formula  symmetry  method  energy separation between the two highest valence bands [eV]
Li2Cr2O7·2H2O  C2/c  r2SCAN  0.00
C11H14ClN3O  P21  r2SCAN+rVV10  0.00
Cs2LiCo(CN)6  Fm-3m  r2SCAN  0.00
C15H9Br3N2O4S  P-1  r2SCAN+rVV10  0.00